rVV10 predicts that SO$_{2}$ (Aea2) has a unit cell volume (Z = 4) of 201.1 Å³.